According to r2SCAN+rVV10, Sb₂OSe₂ (space group C2/m) has a volume of the conventional unit cell (20 atoms) of 480.2 Å³ and a volume per atom of 24.01 Å³.

At the r2SCAN level, YFeScCrN₄ (space group Cmmm) shows a conventional cell volume (Z = 4) of 345.0 Å³.

According to r2SCAN+rVV10, Ba₂SnCl₆ (space group P6̄2m) has a volume of the conventional unit cell (9 atoms) of 242.1 Å³.

At the PBEsol level, Na2ScSbSe2S2 (space group P2/m) shows a conventional cell volume of 180.0 Å³ and a number of atoms in the cell of 8.

At the MACE-MPA-0 (machine-learned potential) level, TaSbSe₅ (space group I4mm) shows a cell volume V (14 atoms) of 662.7 Å³.

According to HSE06, Ag₂Zn (space group Fmmm) has a unit cell volume of 199.4 Å³ and a number of atoms in the cell of 12.

At the r2SCAN+rVV10 level, AlRhS3 (space group R-3) shows a volume of the unit cell (hexagonal axes) of 514.8 Å³ and a number of formula units Z of 6.

At the r2SCAN+rVV10 level, Ta₂Se₅ (space group P2₁/m) shows a cell volume of 309.3 Å³ and a number of atoms in the cell of 14.

According to r2SCAN, Ca₁₀Sn₆F (space group I4̄2m) has a cell volume V (34 atoms) of 1007 Å³.

According to PBEsol, AuPt₂Zn (space group I4̄m2) has a volume of the unit cell (Z = 2) of 121.3 Å³.

At the r2SCAN+SOC level, VW₂CN₂ (space group P6̄m2) shows a unit cell volume of 58.41 Å³ and a number of formula units Z of 1.

According to r2SCAN+D4, NbSi₂P₄ (space group R3m) has a unit cell volume (hexagonal axes) of 405.1 Å³ and a number of formula units Z of 3.

At the r2SCAN level, BaSrF4 (space group P4/mmm) shows a unit cell volume of 107.8 Å³ and a number of formula units Z of 1.

According to HSE06, Hf₃Ru₂Pt (space group P4/mmm) has a cell volume V of 104.2 Å³, a number of atoms in the cell of 6 and a volume per atom of 17.36 Å³.

According to PBE+D3(BJ), Ga₂S₂Se (space group P3̄m1) has a unit cell volume (5 atoms) of 112.4 Å³.

According to MACE-MPA-0 (machine-learned potential), BaCuInH₆ (space group F4̄3m) has a unit-cell volume of 469.7 Å³ and a number of formula units Z of 4.

According to r2SCAN+rVV10, RbYCl₄ (space group C2/c) has a unit cell volume of 753.1 Å³ and a number of atoms in the cell of 24.

At the revTPSS level, YGa (space group Cmcm) shows a volume of the conventional unit cell of 187.5 Å³ and a number of atoms in the cell of 8.

At the r2SCAN level, Sc₅InN₆ (space group P2/m) shows a conventional cell volume of 140.1 Å³ and a number of atoms in the cell of 12.

According to PBEsol, Cd₃BAsO₃ (space group P6₃/mmc) has a volume of the unit cell of 237.1 Å³ and a number of atoms in the cell of 16.

At the r2SCAN level, Ba₂Mo₃N₇ (space group P4̄2₁m) shows a conventional cell volume of 428.4 Å³ and a number of formula units Z of 2.

At the r2SCAN level, Ti₅Sb₃ (space group Pnma) shows a unit cell volume of 612.5 Å³, a number of formula units Z of 4 and a volume per atom of 19.14 Å³.

At the PBE level, TaInO2 (space group P-6m2) shows a unit cell volume of 57.51 Å³, a number of atoms in the cell of 4 and a volume per atom of 14.38 Å³.

According to PBEsol, Ta4NbVN6 (space group P-6) has a volume of the unit cell of 130.5 Å³ and a number of formula units Z of 1.